Simulation summary

We ran SevenNet-l3i5 (machine-learned potential) on FeCoNi intermetallic (space group P3m1, trigonal) and found that its unit cell volume is 32.67 Å³ and its number of formula units Z is 1.

When Ru₂IrCo intermetallic (space group I4/mmm, tetragonal) is calculated with PBE, the unit cell volume is 105.4 Å³ and the number of atoms in the cell is 8.

We ran r²SCAN on CaInCrSe4 (space group Imma) and found that its unit cell volume is 736.7 Å³ and its number of formula units Z is 4.

When MgGeO2 (space group P4/nmm) is calculated with LDA, the unit cell volume is 101.5 Å³ and the number of atoms in the cell is 8.

When bismuth ferrite (BiFeO₃) (space group R3m, rhombohedral) is calculated with PBEsol, the unit cell volume (hexagonal axes, Z = 3) is 175.1 Å³ and the volume per atom is 11.67 Å³.

We ran GFN1-xTB (tight binding) on ordered InAs₀.₈Sb₀.₂ (space group Cm, monoclinic) and found that its unit cell volume is 586.1 Å³ and its number of atoms in the cell is 20.

When LaRhIn₅ intermetallic (space group P4/mmm, tetragonal) is calculated with r²SCAN, the unit cell volume is 169.1 Å³ and the number of atoms in the cell is 7.

We ran LDA on ordered Sn₀.₅Ge₀.₅Bi₂Te₄ (space group C2/m, monoclinic) and found that its unit cell volume is 895.4 Å³ and its number of atoms in the cell is 28.

When Ni₂CdO₄ (nickel cadmium oxide) (space group I4₁/a, tetragonal) is calculated with PET-OMat-S (machine-learned potential), the unit cell volume is 320.5 Å³ and the number of atoms in the cell is 28.

We ran PBEsol on ZrV₆N₇ (zirconium vanadium nitride) (space group R3̄, rhombohedral) and found that its unit cell volume (hexagonal axes, 42 atoms) is 379.3 Å³ and its volume per atom is 9.030 Å³.

We ran r2SCAN+D4 on KBaB₅O₉ (space group P2₁/c, monoclinic) and found that its unit cell volume is 785.3 Å³ and its number of formula units Z is 4.

When TaV₂Se₆ (tantalum vanadium selenide) (space group C2/m, monoclinic) is calculated with r2SCAN+rVV10, the unit cell volume is 396.9 Å³, the number of atoms in the cell is 18 and the volume per atom is 22.05 Å³.

We ran r²SCAN on Ag5CuV2O8 (space group P1) and found that its unit cell volume (32 atoms) is 447.0 Å³.

We ran PET-OMat-S (machine-learned potential) on Mg₂CdZn₂Se₅ (magnesium cadmium zinc selenide) (space group R3m, rhombohedral) and found that its unit cell volume (hexagonal axes) is 785.2 Å³ and its number of formula units Z is 3.

We ran PBEsol on indium oxide (In₂O₃) (space group C2/m, monoclinic) and found that its unit cell volume is 264.6 Å³ and its number of formula units Z is 4.

We ran r²SCAN on NbV₂C₂ (niobium vanadium carbide) (space group R3̄m, rhombohedral) and found that its unit cell volume (hexagonal axes, Z = 3) is 166.9 Å³.

We ran r2SCAN+U on GdCrSO₆ (space group P3̄1c, trigonal) and found that its unit cell volume (18 atoms) is 197.3 Å³.

We ran EAM (force field) on Cu₃Al₅ intermetallic (space group P2/m, monoclinic) (remark: doubtful: it relaxed to a cell whose proportions differ from the given one's by over 8%) and found that its unit cell volume is 120.1 Å³ and its number of atoms in the cell is 8.

When barium hexafluorostannate (BaSnF₆) (space group Fm3̄m, cubic) is calculated with HSE06, the unit cell volume (Z = 4) is 758.5 Å³.

When ordered Na₀.₅Li₀.₅AlS₂ (space group P3m1, trigonal) is calculated with PBE, the unit cell volume (8 atoms) is 176.5 Å³.

We ran PBE on Li2YTe2F (space group Cmmm) and found that its unit cell volume is 327.3 Å³ and its number of formula units Z is 2.

We ran PET-OMAD-S (machine-learned potential) on PtAu (space group P4/mmm) and found that its unit cell volume (Z = 1) is 31.76 Å³ and its volume per atom is 15.88 Å³.

We ran PET-OMAD-S (machine-learned potential) on Ag3As (space group Pm-3m) and found that its unit cell volume is 117.8 Å³ and its number of formula units Z is 1.

We ran r²SCAN on Hf₃TiN₅ (hafnium titanium nitride) (space group Cm, monoclinic) and found that its unit cell volume (144 atoms) is 1764 Å³.